Computed values

DFT (r2SCAN) run on Ni6 V1 W1 (Pmm2, No. 25) finished: elastic constant (C11) = 447 GPa, elastic constant (C12) = 139 GPa, elastic constant (C13) = 165 GPa, elastic constant (C22) = 454 GPa, elastic constant (C23) = 181 GPa, elastic constant (C33) = 417 GPa
DFT (r2SCAN) run on Co4 Hf3 Zn1 (R-3m, No. 166) finished: elastic constant (C11) = 272 GPa, elastic constant (C12) = 106 GPa, elastic constant (C13) = 100 GPa, elastic constant (C33) = 277 GPa, elastic constant (C44) = 71.7 GPa, elastic constant (C14) = -3.8 GPa
DFT (r2SCAN) run on PdCu6Au (P-6m2) finished: elastic constant (C11) = 243 GPa, elastic constant (C12) = 144 GPa, elastic constant (C13) = 110 GPa, elastic constant (C33) = 267 GPa, elastic constant (C44) = 38.0 GPa
r²SCAN+rVV10 run on Al1 Sb1 Se4 (C2/m, No. 12) finished: elastic constant (C46) = -4.4 GPa
DFT (r2SCAN) run on C1 Co1 Pd1 Y2 (P4/mmm, No. 123) finished: elastic constant (C11) = 222 GPa, elastic constant (C12) = 60.1 GPa, elastic constant (C13) = 42.6 GPa, elastic constant (C33) = 321 GPa, elastic constant (C44) = 32.2 GPa, elastic constant (C66) = 52.3 GPa
DFT (r2SCAN) run on Ag2 Mg1 Y2 (P4/mbm, No. 127) finished: elastic constant (C11) = 80.2 GPa, elastic constant (C12) = 57.3 GPa, elastic constant (C13) = 56.3 GPa, elastic constant (C33) = 76.3 GPa, elastic constant (C44) = 12.5 GPa, elastic constant (C66) = 21.0 GPa
r²SCAN+rVV10 run on Ba2ZnBiP (P21/m) finished: elastic constant (C11) = 44.9 GPa, elastic constant (C12) = 17.2 GPa, elastic constant (C13) = 21.4 GPa, elastic constant (C22) = 78.6 GPa, elastic constant (C23) = 22.5 GPa, elastic constant (C33) = 53.0 GPa
r²SCAN+rVV10 run on B1 O1 S1 (P1, No. 1) finished: elastic constant (C11) = 384 GPa, elastic constant (C12) = 16.6 GPa, elastic constant (C13) = 11.1 GPa, elastic constant (C22) = 15.6 GPa, elastic constant (C23) = 16.0 GPa, elastic constant (C33) = 22.5 GPa
DFT (r2SCAN) run on Ni3 Sc2 Ti1 (Immm, No. 71) finished: elastic constant (C44) = 78.5 GPa, elastic constant (C55) = 26.0 GPa, elastic constant (C66) = 58.8 GPa
r²SCAN+rVV10 run on Au2SnS3 (Cmc21) finished: elastic constant (C11) = 21.4 GPa, elastic constant (C12) = 17.6 GPa, elastic constant (C13) = 15.7 GPa, elastic constant (C22) = 45.9 GPa, elastic constant (C23) = 30.5 GPa, elastic constant (C33) = 40.5 GPa
DFT (r2SCAN) run on Hf3 N2 O3 (Cm, No. 8) finished: elastic constant (C44) = 105 GPa, elastic constant (C55) = 89.1 GPa, elastic constant (C66) = 39.7 GPa, elastic constant (C15) = 4.6 GPa, elastic constant (C25) = -1.6 GPa, elastic constant (C35) = -6.7 GPa
r²SCAN+rVV10 run on Ba4 O3 (P-43m, No. 215) finished: elastic constant (C11) = 42.8 GPa, elastic constant (C12) = 31.4 GPa, elastic constant (C44) = 12.9 GPa
DFT (r2SCAN) run on Au4 Ga2 Mg1 Y1 (R-3m, No. 166) finished: elastic constant (C11) = 157 GPa, elastic constant (C12) = 87.1 GPa, elastic constant (C13) = 78.9 GPa, elastic constant (C33) = 99.9 GPa, elastic constant (C44) = 22.9 GPa, elastic constant (C14) = -14.1 GPa
DFT (r2SCAN) run on Er1 Fe2 Ge2 (I4/mmm, No. 139) finished: elastic constant (C11) = 172 GPa, elastic constant (C12) = 100 GPa, elastic constant (C13) = 75.8 GPa, elastic constant (C33) = 200 GPa, elastic constant (C44) = 56.8 GPa, elastic constant (C66) = 85.3 GPa
DFT (r2SCAN) run on K1 O12 P4 Sm1 (C2/c, No. 15) finished: elastic constant (C46) = 8.0 GPa
DFT (r2SCAN) run on Pd6AuZn2 (P42/mnm) finished: elastic constant (C11) = 254 GPa, elastic constant (C12) = 108 GPa, elastic constant (C13) = 150 GPa, elastic constant (C33) = 193 GPa, elastic constant (C44) = 69.6 GPa, elastic constant (C66) = 18.3 GPa
r²SCAN+rVV10 run on In2S3 (Cc) finished: elastic constant (C11) = 51.6 GPa, elastic constant (C12) = 19.9 GPa, elastic constant (C13) = 16.6 GPa, elastic constant (C22) = 48.2 GPa, elastic constant (C23) = 10.5 GPa, elastic constant (C33) = 71.3 GPa
DFT (r2SCAN) run on Mg1 Sn1 Sr1 (P6_3mc, No. 186) finished: elastic constant (C11) = 87.2 GPa, elastic constant (C12) = 22.9 GPa, elastic constant (C13) = 22.5 GPa, elastic constant (C33) = 38.7 GPa, elastic constant (C44) = 37.1 GPa
r²SCAN+U run on Zn2CoTa2O8 (C2/c) finished: elastic constant (C11) = 206 GPa, elastic constant (C12) = 119 GPa, elastic constant (C13) = 82.3 GPa, elastic constant (C22) = 278 GPa, elastic constant (C23) = 131 GPa, elastic constant (C33) = 262 GPa
DFT (r2SCAN) run on Bi1 Ga3 In1 (C2/m, No. 12) finished: elastic constant (C44) = 17.8 GPa, elastic constant (C55) = 9.5 GPa, elastic constant (C66) = 14.5 GPa, elastic constant (C15) = 15.1 GPa, elastic constant (C25) = 9.7 GPa, elastic constant (C35) = 0.6 GPa
DFT (r2SCAN) run on TaCoSi (Pnma) finished: elastic constant (C11) = 433 GPa, elastic constant (C12) = 175 GPa, elastic constant (C13) = 145 GPa, elastic constant (C22) = 389 GPa, elastic constant (C23) = 187 GPa, elastic constant (C33) = 439 GPa
DFT (r2SCAN) run on Cr1 N1 (I4/m, No. 87) finished: elastic constant (C16) = 7.4 GPa
r²SCAN+U+rVV10 run on Br2 Cr1 (C2/m, No. 12) finished: elastic constant (C44) = 6.3 GPa, elastic constant (C55) = 6.5 GPa, elastic constant (C66) = 13.3 GPa, elastic constant (C15) = -1.1 GPa, elastic constant (C25) = 2.4 GPa, elastic constant (C35) = 1.5 GPa
r²SCAN+rVV10 and r²SCAN run on Ag2Al2Te3S (C2) finished: elastic constant (C11) = 77.8 GPa, elastic constant (C12) = 46.2 GPa, elastic constant (C13) = 36.0 GPa, elastic constant (C22) = 71.6 GPa, elastic constant (C23) = 45.0 GPa, elastic constant (C33) = 66.9 GPa